First-principles data

When CuMnSc2C (space group #123) is calculated with r²SCAN, the plasma frequency is 2.74 eV, the rms Fermi velocity is 3.38 ×10⁵ m/s and the resistivity times mean free path is 25.0 ×10⁻¹⁶ Ω m².
When La2AgGa2 (space group C2/m) is calculated with r²SCAN, the plasma frequency is 2.24 eV, the rms Fermi velocity is 2.67 ×10⁵ m/s, the resistivity times mean free path is 29.2 ×10⁻¹⁶ Ω m², the lowest plasma frequency is 1.84 eV, the highest plasma frequency is 2.42 eV and the resistivity times mean free path along best axis is 23.9 ×10⁻¹⁶ Ω m².
When TiK6F12 (space group #148) is calculated with r²SCAN, the plasma frequency is 0.27 eV, the rms Fermi velocity is 0.27 ×10⁵ m/s, the resistivity times mean free path is 187 ×10⁻¹⁶ Ω m², the lowest plasma frequency is 0.25 eV, the highest plasma frequency is 0.28 eV and the resistivity times mean free path along best axis is 182 ×10⁻¹⁶ Ω m².
We ran r²SCAN on Ga2YSi (space group #123) and found that its plasma frequency is 7.52 eV, its rms Fermi velocity is 10.5 ×10⁵ m/s, its resistivity times mean free path is 9.91 ×10⁻¹⁶ Ω m², its lowest plasma frequency is 7.35 eV, its highest plasma frequency is 7.85 eV and its resistivity times mean free path along best axis is 9.08 ×10⁻¹⁶ Ω m².
When Au4AgPd (space group #2) is calculated with r²SCAN, the plasma frequency is 6.76 eV, the rms Fermi velocity is 10.1 ×10⁵ m/s, the resistivity times mean free path is 11.2 ×10⁻¹⁶ Ω m², the lowest plasma frequency is 6.66 eV, the highest plasma frequency is 6.83 eV and the resistivity times mean free path along best axis is 10.9 ×10⁻¹⁶ Ω m².
When Ca3Mg2Ag4 (space group C2/m) is calculated with r²SCAN, the plasma frequency is 4.95 eV, the rms Fermi velocity is 6.76 ×10⁵ m/s, the resistivity times mean free path is 14.7 ×10⁻¹⁶ Ω m², the lowest plasma frequency is 3.81 eV, the highest plasma frequency is 5.69 eV and the resistivity times mean free path along best axis is 11.6 ×10⁻¹⁶ Ω m².
When SnLa2As4 (space group #115) is calculated with r2SCAN+rVV10, the plasma frequency is 3.65 eV, the rms Fermi velocity is 7.21 ×10⁵ m/s, the resistivity times mean free path is 29.4 ×10⁻¹⁶ Ω m², the lowest plasma frequency is 1.72 eV, the highest plasma frequency is 4.30 eV and the resistivity times mean free path along best axis is 22.4 ×10⁻¹⁶ Ω m².
When RuScH (space group #51) is calculated with r²SCAN, the plasma frequency is 3.15 eV, the rms Fermi velocity is 5.34 ×10⁵ m/s, the resistivity times mean free path is 28.7 ×10⁻¹⁶ Ω m², the lowest plasma frequency is 2.65 eV, the highest plasma frequency is 3.95 eV and the resistivity times mean free path along best axis is 22.9 ×10⁻¹⁶ Ω m².
When Ag4CuPd7 (space group #164) is calculated with r²SCAN, the plasma frequency is 5.86 eV, the rms Fermi velocity is 5.39 ×10⁵ m/s, the resistivity times mean free path is 9.10 ×10⁻¹⁶ Ω m², the lowest plasma frequency is 4.56 eV, the highest plasma frequency is 6.41 eV and the resistivity times mean free path along best axis is 7.11 ×10⁻¹⁶ Ω m².
We ran r²SCAN on CrB-type YSi (space group #63) and found that its plasma frequency is 3.83 eV, its rms Fermi velocity is 5.10 ×10⁵ m/s, its resistivity times mean free path is 17.7 ×10⁻¹⁶ Ω m², its lowest plasma frequency is 2.09 eV, its highest plasma frequency is 5.63 eV and its resistivity times mean free path along best axis is 8.19 ×10⁻¹⁶ Ω m².
When AuBa2As3 (space group #69) is calculated with r2SCAN+rVV10, the plasma frequency is 2.37 eV, the rms Fermi velocity is 4.33 ×10⁵ m/s, the resistivity times mean free path is 40.7 ×10⁻¹⁶ Ω m², the lowest plasma frequency is 1.46 eV, the highest plasma frequency is 2.83 eV and the resistivity times mean free path along best axis is 30.7 ×10⁻¹⁶ Ω m².
When ZrSc (space group #63) is calculated with r²SCAN, the plasma frequency is 3.59 eV, the rms Fermi velocity is 3.60 ×10⁵ m/s, the resistivity times mean free path is 14.4 ×10⁻¹⁶ Ω m², the lowest plasma frequency is 3.19 eV, the highest plasma frequency is 3.86 eV and the resistivity times mean free path along best axis is 12.8 ×10⁻¹⁶ Ω m².
We ran r²SCAN on Ta2Eu2O7 (space group #63) and found that its plasma frequency is 0.95 eV, its rms Fermi velocity is 0.94 ×10⁵ m/s, its resistivity times mean free path is 100 ×10⁻¹⁶ Ω m², its lowest plasma frequency is 0.16 eV, its highest plasma frequency is 1.50 eV and its resistivity times mean free path along best axis is 45.4 ×10⁻¹⁶ Ω m².
When MgCo2Si (space group P4/mmm) is calculated with r²SCAN, the plasma frequency is 4.04 eV, the rms Fermi velocity is 5.69 ×10⁵ m/s, the resistivity times mean free path is 19.3 ×10⁻¹⁶ Ω m², the lowest plasma frequency is 3.88 eV, the highest plasma frequency is 4.11 eV and the resistivity times mean free path along best axis is 18.6 ×10⁻¹⁶ Ω m².
We ran r²SCAN on BaPtGe2 (space group Cmcm) and found that its plasma frequency is 3.87 eV, its rms Fermi velocity is 6.31 ×10⁵ m/s, its resistivity times mean free path is 21.8 ×10⁻¹⁶ Ω m², its lowest plasma frequency is 2.29 eV, its highest plasma frequency is 4.46 eV and its resistivity times mean free path along best axis is 16.9 ×10⁻¹⁶ Ω m².
When Pd5AuAs2 (space group Immm) is calculated with r²SCAN, the plasma frequency is 4.21 eV, the rms Fermi velocity is 5.26 ×10⁵ m/s, the resistivity times mean free path is 15.2 ×10⁻¹⁶ Ω m², the lowest plasma frequency is 3.74 eV, the highest plasma frequency is 5.00 eV and the resistivity times mean free path along best axis is 11.3 ×10⁻¹⁶ Ω m².